Calculated properties

## ZrCoSi in Pnma
r²SCAN+DMFT at 600 K with a fixed double counting, paramagnetic, with an assumed rate for phonons results
remark: with mostly assumed scattering
resistivity at 600 K by DMFT: 111 μΩ cm
Seebeck coefficient at 600 K by DMFT: 6.8 μV/K